First-principles data

| Crystal | Space group | Case | Theory | Average isomer shift relative to CaSnO3 or SnO2 [mm/s] |
|---|---|---|---|---|
| Sn4As3 | R-3m, No. 166 | 119Sn Mössbauer spectrum | r²SCAN+rVV10 | 2.76 |
| YNi3Sn2 | P-62m, No. 189 | 119Sn Mössbauer spectrum | r²SCAN | 1.55 |